r2SCAN+U run on PbBi2NiO6 in R3 finished: volume of the conventional unit cell (hexagonal axes) = 417.9 Å³, number of formula units Z = 3